formula, symmetry, system, functional, remark, result
monoclinic AuSi2P3, "Cc, #9", -, HSEsol, -, total magnetic moment per atom 0.00 Bohr magnetons per atom
MgFeSnF6, C2, -, r2SCAN+U, -, elastic stiffness constant C11 106 GPa; elastic stiffness constant C12 55.9 GPa; elastic stiffness constant C13 50.6 GPa; elastic stiffness constant C22 89.3 GPa; elastic stiffness constant C23 46.8 GPa; elastic stiffness constant C33 67.4 GPa
Ta2Co on GaN(000-1), -, -, r2SCAN meta-GGA, -, interfacial energy 0.82 J m⁻²
MgIr8, I4/mmm, -, r2SCAN meta-GGA, -, imaginary dielectric function ε2 (interband only) at 3 eV 21; imaginary dielectric function ε2 (interband only) at 5 eV 6.7
orthorhombic RhVO4, "Cmcm, #63", -, HSE06 hybrid DFT, -, calculated lowest direct bandgap 2.36 eV; calculated Eg (with SOC) 2.13 eV
rhombohedral TiCrC2, "R-3m, #166", -, r2SCAN meta-GGA, -, ratio of the second-largest to the largest principal plasma energy 0.92; solar absorption efficiency of a flat surface 48 %; light transmittance τv of a layer of thickness 10 nm under daylight illumination 21 %; LSPR quality factor −ε′/ε″ (λ = 633 nm) 0.00; 633 nm reflectivity 47 %; reflectance difference between polarizations at 633 nm 4 points
Mg4P6N12Te, I-43m, -, r2SCAN shifted to the HSE06 gap, -, "E_onset (direct absorption, α = 10/μm) 6.57 eV; direct absorption coefficient at 589 nm 0.00 per μm; photovoltaic efficiency limit of a 0.5 μm film from direct optical transitions 0.0 %"
"face-centered cubic Al(110)/cubic ScPtSb(110) stack, lattice match 2", -, -, r2SCAN+rVV10, -, closest atomic contact across the interface 2.52 Å; dipole-induced potential shift at the interface 0.0219 eV
orthorhombic SnO, "Pmn21, #31", -1.5% biaxial strain in the (100) plane, TASK, -, conduction-band effective mass 0.36 m_0
tetragonal Cd2SnGeP4, "I-4, #82", -, r2SCAN with HSE06 band edges, -, p-type doping limit above the VBM 0.16 eV; n-type doping limit below the CBM -0.16 eV
UBr2Cl2, C2/m, -, r2SCAN+rVV10, -, electron affinity (EA) of a single layer 5.55 eV; net magnetic moment of the monolayer 2 μB per formula unit; out-of-plane distance between a layer's outermost nuclei 5.17 Å; d_interlayer (bulk) 6.99 Å; shortest interlayer contact distance d_min 3.70 Å
monoclinic Sc3Te2Se2, "C2/m, #12", -, DFT-LDA, doubtful: it includes the strain energy of another functional's geometry, ΔEf -1.51 eV per atom